Computed values

| Compound | Symmetry | Case | Method | Surface EA [eV] | experiment |
|---|---|---|---|---|---|
| 21R-SiC(01-12) | - | Si termination above C, Si, C and Si, from the bulk band edges | r²SCAN | 3.86 | SiC (4H, P63mc): surface electron affinity 3.2 eV |
| orthorhombic K2AuSb(310) | Cmcm, no. 63 | half a layer of K termination above Sb, half a layer of K and 2 Au, from the bulk band edges | HSE06 | 0.92 | - |
| orthorhombic Ba2Nb2O7(100) | Cmc21, no. 36 | Ba2Nb2O7 termination above Ba2Nb2O7, from the bulk band edges | r²SCAN | 2.20 | - |
| nitratine (NaNO3) | R-3c | (10-14) surface, ending in O over NaNO, from the bulk band edges | r²SCAN | 3.30 | - |
| WTeO6 | R-3 | (10-10) surface, ending in 2 O over WTeO2, from the bulk band edges | r²SCAN | 6.98 | - |
| BaSe3 | P-421m | (101) surface, ending in Se over Ba, Se and Se, from the bulk band edges | r2SCAN+rVV10 | 3.54 | - |
| monoclinic Hf2ZrS4Se2 | C2, no. 5 | two-dimensional (2D) nanosheet, 1 layer | MGGAC | 5.23 | - |
| triclinic KTiCl3(01-1) | P1, no. 1 | K2Cl3 termination above K, from the bulk band edges | r2SCAN+U+rVV10 | 1.84 | - |